| compound | symmetry | system | functional | remark | result | experiment |
|---|---|---|---|---|---|---|
| glassy In2O3-ZnO-SnO2 (30.3 mol% ZnO and 18.2 mol% SnO2, balance In2O3) | - | - | r2SCAN with HSE06's shift | a learned potential made the glass | n (λ = 633 nm) 2.145 | - |
| PtPd3Ni2Si3 | Amm2 | -0.75% biaxial strain in the (001) plane | r2SCAN | - | density of states within about 0.2 eV of the Fermi energy 0.221 states/eV per atom; E_strain 1.047 meV per atom; average in-plane stress (σ_xx + σ_yy)/2 (tensile > 0) -1.791 GPa | - |
| geikielite (magnesium titanium trioxide) | R-3 | titanium-site vacancy, in the growth that favours it most | r2SCAN with HSE06 band edges | - | formation energy at the VBM for charge state +4 2.00 eV; formation energy at the VBM for charge state +3 2.71 eV; formation energy at the VBM for charge state +1 4.20 eV; formation energy at the VBM for charge state 0 6.03 eV; formation energy at the VBM for charge state -1 8.64 eV | - |
| MnCo2Al | Fm-3m | - | r2SCAN | - | mass per unit volume 7.314 g/cm3; mean nearest-neighbour (NN) spacing 2.451 Å; lattice parameter a 5.661 Å; average distance from the Co site to its 8 nearest neighbors 2.451 Å | a = 5.749 Å (Heusler) |